Crystal; Symmetry; Case; Method; Remark; Result
wurtzite BeSe; -; beryllium-site vacancy; r²SCAN with HSE06 band edges; further charges may be stable; "unpaired electrons (charge -1) 1; unpaired electrons (charge -2) 0.00"
β-GaNaO2; -; gallium-site vacancy; r²SCAN with HSE06 band edges; further charges may be stable; "unpaired electrons (charge +3) 0.00; unpaired electrons (charge +2) 1; unpaired electrons (charge +1) 0.00; unpaired electrons (charge 0) 1; unpaired electrons (charge -2) 1; unpaired electrons (charge -3) 0.00"
ScSiTe3; P-31m; As on Te's site; r²SCAN+rVV10 with HSE06 band edges; -; "unpaired electrons (charge 0) 1; unpaired electrons (charge -1) 0.00"
monoclinic Al2GaSb3; No. 9; antimony self-interstitial; r²SCAN+rVV10 with HSE06 band edges; -; "unpaired electrons (charge +1) 0.00; unpaired electrons (charge 0) 1; unpaired electrons (charge -1) 0.00"
trigonal YCaLiBr6; No. 163; lithium-site vacancy; r²SCAN+rVV10 with HSE06 band edges; further charges may be stable; "unpaired electrons (charge 0) 1; unpaired electrons (charge -1) 0.00"
monoclinic InSiS3; No. 12; fluorine incorporated on the sulfur sublattice, on the 4i (0.31, 0, 0.11) site; r²SCAN+rVV10 with HSE06 band edges; -; "unpaired electrons (charge +1) 0.00; unpaired electrons (charge 0) 1; unpaired electrons (charge -1) 0.00"
BeO; P42/mnm; Li on Be's site; r²SCAN with HSE06 band edges; further charges may be stable; "unpaired electrons (charge 0) 1; unpaired electrons (charge -1) 0.00"
rhombohedral TaLi7O6; No. 146; nickel incorporated on the lithium sublattice, 9b position, fractional coordinates 0.02, 0.73, 0.56; r²SCAN with HSE06 band edges; -; "unpaired electrons (charge +3) 2; unpaired electrons (charge +2) 1; unpaired electrons (charge +1) 2; unpaired electrons (charge 0) 1; unpaired electrons (charge -1) 0.00"
monoclinic Ba2CaB2O6; No. 12; barium-on-calcium antisite defect; r²SCAN with HSE06 band edges; -; "unpaired electrons (charge 0) 0.00; unpaired electrons (charge -1) 1"
orthorhombic InLiK2As2; No. 64; vanadium incorporated on the lithium sublattice; r²SCAN+rVV10 with HSE06 band edges; -; "unpaired electrons (charge +2) 2; unpaired electrons (charge +1) 3; unpaired electrons (charge 0) 4"
delafossite CuScO2; R-3m; O vacancy; r²SCAN with HSE06 band edges; further charges may be stable; "unpaired electrons (charge +2) 0.00; unpaired electrons (charge +1) 1; unpaired electrons (charge 0) 0.00; unpaired electrons (charge -2) 0.00"
monoclinic Sc2Se2S; No. 12; selenium self-interstitial; r²SCAN with HSE06 band edges; -; "unpaired electrons (charge +2) 0.00; unpaired electrons (charge +1) 1; unpaired electrons (charge 0) 0.00"
LiNbO3-type SnZnO3; -; tin-site vacancy; r²SCAN with HSE06 band edges; -; "unpaired electrons (charge +2) 0.00; unpaired electrons (charge +1) 1; unpaired electrons (charge 0) 2; unpaired electrons (charge -3) 1; unpaired electrons (charge -4) 0.00"
orthorhombic ZnSeO3; No. 62; zinc self-interstitial; r²SCAN with HSE06 band edges; further charges may be stable; "unpaired electrons (charge +2) 0.00; unpaired electrons (charge +1) 1; unpaired electrons (charge 0) 0.00"
Cu2BeSnS4; I-42m; Sn vacancy; r²SCAN with HSE06 band edges; further charges may be stable; unpaired electrons (charge +1) 1
tetragonal PdSe; No. 135; selenium self-interstitial; r²SCAN with HSE06 band edges; further charges may be stable; "unpaired electrons (charge +4) 0.00; unpaired electrons (charge +3) 1; unpaired electrons (charge +1) 1; unpaired electrons (charge 0) 0.00"
cubic BeCd3S4; No. 215; beryllium-site vacancy; r²SCAN with HSE06 band edges; further charges may be stable; "unpaired electrons (charge +4) 0.00; unpaired electrons (charge +2) 0.00; unpaired electrons (charge -1) 1; unpaired electrons (charge -2) 0.00"
orthorhombic GaScMgO4; No. 74; magnesium-site vacancy; r²SCAN with HSE06 band edges; further charges may be stable; "unpaired electrons (charge +2) 0.00; unpaired electrons (charge 0) 0.00; unpaired electrons (charge -1) 1; unpaired electrons (charge -2) 0.00"
orthorhombic CdHgS2; No. 33; sulfur self-interstitial; r²SCAN+rVV10 with HSE06 band edges; -; "unpaired electrons (charge +2) 0.00; unpaired electrons (charge +1) 1; unpaired electrons (charge 0) 0.00"
α-Al2O3; R-3c; Mn on Al's site; r²SCAN with HSE06 band edges; further charges may be stable; "unpaired electrons (charge +1) 3; unpaired electrons (charge 0) 4; unpaired electrons (charge -1) 5"
orthorhombic GaInBa2O5; No. 74; gallium-site vacancy; r²SCAN with HSE06 band edges; -; "unpaired electrons (charge +1) 2; unpaired electrons (charge 0) 1; unpaired electrons (charge -1) 0.00; unpaired electrons (charge -2) 1; unpaired electrons (charge -3) 0.00"
cubic CdSe; No. 216; nickel incorporated on the cadmium sublattice; r²SCAN+rVV10 with HSE06 band edges; -; "unpaired electrons (charge +1) 3; unpaired electrons (charge 0) 2"
monoclinic Al2GaN3; No. 9; oxygen incorporated on the nitrogen sublattice, site at 0.37 0.41 0.12, multiplicity 4, Wyckoff letter a; r²SCAN with HSE06 band edges; further charges may be stable; "unpaired electrons (charge +1) 0.00; unpaired electrons (charge 0) 1"
CaTi2O4-type Al2MgO4; -; chromium incorporated on the magnesium sublattice; r²SCAN with HSE06 band edges; -; "unpaired electrons (charge +3) 1; unpaired electrons (charge +2) 2; unpaired electrons (charge +1) 3; unpaired electrons (charge 0) 4; unpaired electrons (charge -1) 5"